Calculated properties

CdBiO2Cl [P21/m] / PET-MAD-S 1.6+D3(BJ) (machine-learned potential) / volume of the unit cell (10 atoms): 185.1 Å³
CsLaTe2 [R-3m] / PET-OMat-S+D3(BJ) (machine-learned potential) / volume of the unit cell (hexagonal axes, 12 atoms): 506.0 Å³
La6Te3SeS2 [C2/m] / GGA-PBEsol / volume of the unit cell (Z = 2): 692.8 Å³ / volume per atom: 28.87 Å³
CuZr [Pm-3m] / EAM (force field) / volume of the unit cell: 33.46 Å³ / number of atoms in the cell: 2
Rb4TeSe [P4/mmm] / vdW-DF3-opt2 / volume of the unit cell (6 atoms): 276.2 Å³
In3YSb2S6 [Cm] / MACE-MPA-0 (machine-learned potential) / volume of the unit cell: 633.4 Å³ / number of atoms in the cell: 24 / volume per atom: 26.39 Å³
Pd2HfGa [P63/mmc] / GGA-PBEsol / volume of the unit cell: 132.3 Å³ / number of atoms in the cell: 8
KPa4Sb5 [R-3m] / GGA-PBE / volume of the unit cell (hexagonal axes): 957.3 Å³ / number of atoms in the cell: 30
brownmillerite-type Sr2Fe2O5 [Ima2] / r2SCAN+U / volume of the unit cell (Z = 4): 489.6 Å³
SrIrGa5 [P4/mmm] / r²SCAN / volume of the unit cell (7 atoms): 136.6 Å³
PuIn2 [Fd-3m] / DFT-LDA / volume of the unit cell: 566.2 Å³ / number of atoms in the cell: 24
ordered Mg0.75Zn0.25S [Pmn21] / r2SCAN+rVV10 / volume of the unit cell: 347.5 Å³ / number of atoms in the cell: 16 / volume per atom: 21.72 Å³
KUCu2P2 [P-3m1] / GGA-PBE / volume of the unit cell: 123.0 Å³ / number of atoms in the cell: 6
LaCeO2Te [I4mm] / r²SCAN / volume of the unit cell: 220.2 Å³ / number of formula units Z: 2
HfN [R-3m] / r²SCAN / volume of the unit cell (hexagonal axes, 18 atoms): 209.2 Å³
Ti4GeB4N [R3m] / r²SCAN / volume of the unit cell (hexagonal axes, 30 atoms): 306.9 Å³ / volume per atom: 10.23 Å³
Sc2CS [R-3m] / r2SCAN+rVV10 / volume of the unit cell (hexagonal axes): 181.7 Å³ / number of formula units Z: 3
AsNbO4 [Pmn21] / PBE+D3(BJ) / volume of the unit cell: 178.1 Å³ / number of formula units Z: 2
SrAuBi2 [P4/nmm] / r²SCAN / volume of the unit cell (8 atoms): 234.0 Å³
Heusler Ru2MnGa / DFT-LDA / volume of the unit cell: 201.6 Å³ / number of atoms in the cell: 16
GdIr4B4 [P42/n] / PBE+U / volume of the unit cell (Z = 2): 234.0 Å³
GeBPO5 [P-1] / r2SCAN+rVV10 / volume of the unit cell (Z = 2): 205.8 Å³
In5Sb3Se3 [Pmm2] / DFT-LDA / volume of the unit cell (Z = 1): 355.9 Å³
Sc6CoTe2 [P-62m] / DFT-LDA / volume of the unit cell (Z = 1): 181.6 Å³
La3TiAl2O9 [Cmmm] / SevenNet-0 (machine-learned potential) / volume of the unit cell (30 atoms): 346.4 Å³
InGa2Sb3 [P3m1] / GGA-PBEsol / volume of the unit cell (6 atoms): 183.6 Å³
ordered Sn0.5Ge0.5S0.5Se1.5 [P21/m] / r2SCAN+D3(BJ) / volume of the unit cell (12 atoms): 286.8 Å³ / volume per atom: 23.90 Å³
hexagonal Li3P / MS2 / volume of the unit cell: 115.5 Å³ / number of formula units Z: 2
LaCuAuGa2 [I-4m2] / HSE / volume of the unit cell (Z = 2): 199.6 Å³
Ba3PtPd8 [R-3m] / PET-OMat-S (machine-learned potential) / volume of the unit cell (hexagonal axes, Z = 3): 758.5 Å³
Mo3Se2S4 [C2/c] / r²SCAN / volume of the unit cell: 720.7 Å³ / number of formula units Z: 4
Hf2ZrNiPd3As4 [Pm] / r²SCAN / volume of the unit cell (Z = 1): 193.3 Å³